DFT results

We ran r²SCAN+U+rVV10 on Ba1 Br8 Mn1 Sr2 (P2/m, no. 10) and found that its conventional cell volume is 423.7 Å³ and its number of atoms in the cell is 12. We ran r²SCAN on Ag1 F6 Lu1 Rb2 (Fm-3m, no. 225) and found that its conventional cell volume is 737.3 Å³, its number of formula units Z is 4 and its volume per atom is 18.43 Å³. We ran r²SCAN on As2 Mn1 Rh1 Sr1 (F222, no. 22) and found that its conventional cell volume is 406.1 Å³ and its number of atoms in the cell is 20. We ran optB88-vdW on HfPt4Se9Te (P3m1) and found that its conventional cell volume is 348.8 Å³, its number of formula units Z is 1 and its volume per atom is 23.26 Å³.